{"compound": "langbeinite-type Rb2Mn2(SO4)3", "experimental value": "density = 3.546 g/cm³ (langbeinite, X-ray density)", "method": "r2SCAN+U", "modulus of rigidity [GPa]": 29.2, "elastic modulus [GPa]": 73.4, "Poisson coefficient": 0.26, "calculated density [g/cm^3]": 3.53, "hydrostatic bulk modulus [GPa]": 50.3, "universal anisotropic index": 0.05}
{"compound": "Zn2Sc2O5", "space_group": "R3m", "method": "r2SCAN meta-GGA", "modulus of rigidity [GPa]": 55.6, "elastic modulus [GPa]": 150, "Poisson coefficient": 0.35, "calculated density [g/cm^3]": 4.55, "hydrostatic bulk modulus [GPa]": 160, "universal anisotropic index": 0.38}
{"compound": "La2MoO6", "space_group": "I41/acd", "method": "r2SCAN+U", "modulus of rigidity [GPa]": 48, "elastic modulus [GPa]": 125}
{"compound": "cubic YMgAgAu", "space_group": "F-43m", "method": "r2SCAN meta-GGA", "modulus of rigidity [GPa]": 20.5, "elastic modulus [GPa]": 56.9, "Poisson coefficient": 0.39, "calculated density [g/cm^3]": 8.38, "hydrostatic bulk modulus [GPa]": 82.6, "universal anisotropic index": 0.00}
{"compound": "tetragonal Y2Sn3Sb", "space_group": "I4_1/amd", "method": "r2SCAN meta-GGA", "modulus of rigidity [GPa]": 37.3, "elastic modulus [GPa]": 93.1, "Poisson coefficient": 0.25, "calculated density [g/cm^3]": 6.80, "hydrostatic bulk modulus [GPa]": 60.1, "universal anisotropic index": 0.63}
{"compound": "monoclinic V3Si4O10F2", "space_group": "C2/m", "method": "r2SCAN+rVV10", "modulus of rigidity [GPa]": 26, "elastic modulus [GPa]": 67}
{"compound": "tetragonal ScCu12", "space_group": "I4/mmm", "method": "r2SCAN meta-GGA", "modulus of rigidity [GPa]": 50.5, "elastic modulus [GPa]": 136, "Poisson coefficient": 0.34, "calculated density [g/cm^3]": 8.23, "hydrostatic bulk modulus [GPa]": 145, "universal anisotropic index": 0.38}
{"compound": "orthorhombic NiRuZnGa", "space_group": "Pmmm", "method": "r2SCAN meta-GGA", "modulus of rigidity [GPa]": 93.2, "elastic modulus [GPa]": 241, "Poisson coefficient": 0.30, "calculated density [g/cm^3]": 9.68, "hydrostatic bulk modulus [GPa]": 196, "universal anisotropic index": 0.72}
{"compound": "hexagonal Sc5Ru3", "space_group": "P6_3/mcm", "method": "r2SCAN meta-GGA", "modulus of rigidity [GPa]": 39, "elastic modulus [GPa]": 104}
{"compound": "orthorhombic Ca3WN4", "space_group": "Pmn2_1", "method": "r2SCAN meta-GGA", "modulus of rigidity [GPa]": 30.3, "elastic modulus [GPa]": 81.5, "Poisson coefficient": 0.34, "calculated density [g/cm^3]": 4.54, "hydrostatic bulk modulus [GPa]": 77.3, "universal anisotropic index": 2.5}
{"compound": "CuZn2GaTe4", "space_group": "I-42m", "method": "r2SCAN+rVV10", "modulus of rigidity [GPa]": 27, "elastic modulus [GPa]": 69}
{"compound": "tetragonal Ti2Ir2In", "space_group": "P4/mbm", "method": "r2SCAN meta-GGA", "modulus of rigidity [GPa]": 64.1, "elastic modulus [GPa]": 173, "Poisson coefficient": 0.35, "calculated density [g/cm^3]": 11.9, "hydrostatic bulk modulus [GPa]": 186, "universal anisotropic index": 0.33}
{"compound": "triclinic Pd2Pt2Cu5", "space_group": "P-1", "method": "r2SCAN meta-GGA", "modulus of rigidity [GPa]": 54.0, "elastic modulus [GPa]": 148, "Poisson coefficient": 0.37, "calculated density [g/cm^3]": 12.8, "hydrostatic bulk modulus [GPa]": 189, "universal anisotropic index": 1.7}
{"compound": "hexagonal CaBi4Si3O13", "space_group": "P6_3", "method": "r2SCAN meta-GGA", "modulus of rigidity [GPa]": 46.0, "elastic modulus [GPa]": 116, "Poisson coefficient": 0.27, "calculated density [g/cm^3]": 6.82, "hydrostatic bulk modulus [GPa]": 82.7, "universal anisotropic index": 0.22}
{"compound": "trigonal SrSi4O9", "space_group": "P321", "method": "r2SCAN meta-GGA", "modulus of rigidity [GPa]": 71, "elastic modulus [GPa]": 179}
{"compound": "YBrF2", "space_group": "P21/m", "method": "r2SCAN meta-GGA", "modulus of rigidity [GPa]": 32, "elastic modulus [GPa]": 81}
{"compound": "monoclinic AgAsS2", "space_group": "C2/c", "experimental value": "AgAsS2 (smithite, C2/c): density = 4.88 g/cm³", "method": "r2SCAN meta-GGA", "modulus of rigidity [GPa]": 13.1, "elastic modulus [GPa]": 35.8, "Poisson coefficient": 0.37, "calculated density [g/cm^3]": 4.97, "hydrostatic bulk modulus [GPa]": 43.4, "universal anisotropic index": 3.0}
{"compound": "orthorhombic B2CS", "space_group": "Pmc2_1", "method": "r2SCAN meta-GGA", "modulus of rigidity [GPa]": 222, "elastic modulus [GPa]": 497}
{"compound": "ZnV2O4", "space_group": "I41/a", "method": "r2SCAN+U", "modulus of rigidity [GPa]": 72, "elastic modulus [GPa]": 191}
{"compound": "C7H5CuN6S", "space_group": "P21/c", "method": "r2SCAN+rVV10", "modulus of rigidity [GPa]": 6.8, "elastic modulus [GPa]": 18.7, "Poisson coefficient": 0.36, "calculated density [g/cm^3]": 2.04, "hydrostatic bulk modulus [GPa]": 17.3, "universal anisotropic index": 8.3}
{"compound": "orthorhombic CaY4Hg2Te2", "space_group": "Cmce", "method": "r2SCAN+rVV10", "modulus of rigidity [GPa]": 37, "elastic modulus [GPa]": 91}
{"compound": "ZrTiSbP", "space_group": "P-3m1", "method": "r2SCAN meta-GGA", "modulus of rigidity [GPa]": 71.2, "elastic modulus [GPa]": 178, "Poisson coefficient": 0.25, "calculated density [g/cm^3]": 6.16, "hydrostatic bulk modulus [GPa]": 120, "universal anisotropic index": 0.77}
{"compound": "Cr3CoAs4", "space_group": "P2/m", "method": "r2SCAN meta-GGA", "modulus of rigidity [GPa]": 62.1, "elastic modulus [GPa]": 157, "Poisson coefficient": 0.26, "calculated density [g/cm^3]": 6.70, "hydrostatic bulk modulus [GPa]": 110, "universal anisotropic index": 0.57}
{"compound": "rhombohedral Ni3Pt2Ga10", "space_group": "R-3m", "method": "r2SCAN meta-GGA", "modulus of rigidity [GPa]": 32, "elastic modulus [GPa]": 90}
{"compound": "monoclinic Y2Se3", "space_group": "C2/m", "experimental value": "Y2Se3 (Fddd): density = 5.13 g/cm³", "method": "r2SCAN+rVV10", "modulus of rigidity [GPa]": 30.8, "elastic modulus [GPa]": 75.6, "Poisson coefficient": 0.23, "calculated density [g/cm^3]": 4.84, "hydrostatic bulk modulus [GPa]": 46.2, "universal anisotropic index": 0.27}
{"compound": "monoclinic Sc4Pd3Zn2", "space_group": "C2/m", "method": "r2SCAN meta-GGA", "modulus of rigidity [GPa]": 32.3, "elastic modulus [GPa]": 86.9, "Poisson coefficient": 0.34, "calculated density [g/cm^3]": 6.51, "hydrostatic bulk modulus [GPa]": 89.2, "universal anisotropic index": 0.55}
{"compound": "orthorhombic GdMnO3", "method": "r2SCAN+U", "modulus of rigidity [GPa]": 75, "elastic modulus [GPa]": 196}
{"compound": "Y2Co3Ni", "space_group": "R-3m", "method": "r2SCAN meta-GGA", "modulus of rigidity [GPa]": 46, "elastic modulus [GPa]": 121}
{"compound": "YMg3Ni8", "space_group": "R3m", "method": "r2SCAN meta-GGA", "modulus of rigidity [GPa]": 62.5, "elastic modulus [GPa]": 162, "Poisson coefficient": 0.30, "calculated density [g/cm^3]": 6.52, "hydrostatic bulk modulus [GPa]": 135, "universal anisotropic index": 0.16}
{"compound": "cubic Dy3Ni6Al2", "space_group": "Im-3m", "method": "r2SCAN meta-GGA", "modulus of rigidity [GPa]": 56, "elastic modulus [GPa]": 145}
{"compound": "ThPSe", "space_group": "P4/nmm", "method": "r2SCAN meta-GGA", "modulus of rigidity [GPa]": 44.3, "elastic modulus [GPa]": 115, "Poisson coefficient": 0.30, "calculated density [g/cm^3]": 8.07, "hydrostatic bulk modulus [GPa]": 94.0, "universal anisotropic index": 0.08}
{"compound": "tetragonal Sr4SiP4", "space_group": "P4_2/nmc", "method": "r2SCAN+rVV10", "modulus of rigidity [GPa]": 32.8, "elastic modulus [GPa]": 81.6, "Poisson coefficient": 0.24, "calculated density [g/cm^3]": 3.49, "hydrostatic bulk modulus [GPa]": 53.2, "universal anisotropic index": 0.20}